formula & space group & system & method & remark & result \\
\hline
tetragonal AlZn3Au4Sr2 & P-4m2, tetragonal & - & r2SCAN meta-GGA & - & electronic density of states at the Fermi level N(EF) 0.40 per eV per atom \\
orthorhombic Fe3O2F2 & Pmma, orthorhombic & - & r²SCAN+U & - & me*[010] 0.49 m_0; effective electron mass in the c direction 0.72 m_0; electron effective mass me* along the a direction 0.83 m_0 \\
triclinic C12H15ClN2OS & P-1, triclinic & - & r²SCAN+rVV10 & - & elastic modulus c45 -2.6 GPa; elastic modulus c46 -2.6 GPa; elastic modulus c56 1.4 GPa \\
orthorhombic Cu2P8Se3Br2 & Pbcm, orthorhombic & - & HSE06 hybrid DFT & - & calculated smallest valence-to-conduction band separation at the same k-point 2.28 eV; calculated band gap in the presence of spin-orbit coupling 2.19 eV \\
Zn2BeO3 & Cmc21 & - & HSE06 hybrid DFT & - & calculated smallest valence-to-conduction band separation at the same k-point 3.94 eV; density 5.26 g/cm³; formation energy ΔEcp relative to the most competing phases 28 meV per atom \\
tetragonal SnAg5Sb & P4/mmm, tetragonal & - & GGA-PBEsol & - & calculated bandgap 0.0 eV \\
triclinic C12H10ClFN2O2 & P-1, triclinic & - & r²SCAN+rVV10 & - & number of 2p electrons per nitrogen atom in filled states 3.6; centroid of the occupied N 2p PDOS (E_VBM = 0) -5.05 eV; number of 3p electrons per chlorine atom in filled states 5.0; centroid of the occupied Cl 3p PDOS (E_VBM = 0) -3.42 eV; number of 2p electrons per fluorine atom in filled states 5.3; centroid of the occupied F 2p PDOS (E_VBM = 0) -5.94 eV \\
a-Hf0.8B0.2O1.9/gallium nitride insulator-semiconductor interface & - & - & dielectric-dependent PBE0 & a learned potential made the glass & calculated forbidden gap width of the dielectric 6.32 eV \\
D019 Ir3W & P63/mmc, hexagonal & - & PBEsol + spin-orbit coupling & - & EPC constant λ 0.36; relative contribution of the three lowest phonon branches to λ 11 %; Tc 0.16 K; superconducting critical temperature Tc (anisotropic calculation) 0.17 K; Tc (McMillan) 0.18 K; superconducting transition temperature from the Allen–Dynes formula 0.18 K \\
TbZnB5O10 & P21/c & - & r2SCAN meta-GGA & - & hole effective mass along b 4.8 m_0; valence-band hole effective mass at an angle of 16° to the reciprocal axis c* 13 m_0; hole effective mass at 16° from the a axis 26 m_0 \\
orthorhombic Fe2Mg3O7 & Cmc21, orthorhombic & - & harmonic phonons in HSE06 (with PBEsol+U's Born charges) & - & per-axis RMS thermal displacement of Mg atoms at 298 K from HSE06 0.083 Å; centroid of the Mg partial vibrational density of states (VDOS) in HSE06 298 cm-1 \\
Ca6Ga5Al & Cmmm & - & r2SCAN meta-GGA & - & ΔEf -0.4 eV/atom \\
rhombohedral PdZnLa2O6 & R-3, rhombohedral & - & r2SCAN meta-GGA & - & me* (DOS) 3.1 m_0; effective conduction band density of states (300 K) 1.4e+20 cm^-3; ΔE to next CB 1.12 eV; hole effective mass 3.0 m_0; DOS effective mass m*_DOS (holes) 6.1 m_0; effective valence band density of states (300 K) 3.8e+20 cm^-3 \\
Mg2Ge & P4/nmm & - & DFT-LDA & - & D(E) averaged from about 0.2 eV below to about 0.2 eV above EF 0.275 states/eV per atom; energy relative to the Fm-3m phase 82.25 meV per atom \\
W3Al2 & P4/mbm & on the lattice of Ta3Al2 & r2SCAN meta-GGA & - & mean nearest-neighbour distance 2.612 Å; average distance from the W site to its first coordination shell 2.700 Å \\
orthorhombic Ba2OI2 & Ibam, orthorhombic & - & r²SCAN+rVV10 & - & rigidity modulus 11 GPa; elastic modulus 28 GPa \\
trigonal Ru2SrO6 & P-31m, trigonal & - & r²SCAN + spin-orbit coupling & - & magnetocrystalline anisotropy K 3.28 MJ/m³; MCA energy 1.3 meV per magnetic atom \\
trigonal Zn3La3SbSi2O14 & P321, trigonal & - & r2SCAN meta-GGA & - & splitting of the top two valence bands 0.00 eV \\
Hf3Sn2S3Se7 & P3m1 & neutral S vacancy (site 2 of 3), 45-atom cell & rVV10 & - & calculated occupied-unoccupied gap 0.000 eV \\
C49-TiSi2/SiGe(001) interface & - & - & r2SCAN meta-GGA & - & interface energy E_int 1.55 J m⁻² \\
trigonal ZnMgSrF6 & P-31c, trigonal & at 300 kelvin & r2SCAN meta-GGA & - & 50% thermal conductivity accumulation frequency 55 cm-1; 90% thermal conductivity accumulation frequency 133 cm-1 \\
trigonal InLiRbCsH6 & P3m1, trigonal & - & HSE06 hybrid DFT & - & calculated bandgap 2.6 eV \\
hexagonal CoFrCl3 & P63/mmc, hexagonal & - & r²SCAN+U+rVV10 & - & principal EFG component Vzz at the Cl site -8.13 ×10²¹ V/m²; quadrupole asymmetry parameter for chlorine 0.40; modulus of the chlorine nuclear quadrupole coupling e²Qq/h 16.1 MHz; highest Cl NQR frequency 8.24 MHz \\
Zn11Sn3Ge4Sb2Te10 & P3m1 & (0001) surface & r²SCAN+rVV10 & - & surface energy σ 0.5 J m⁻² \\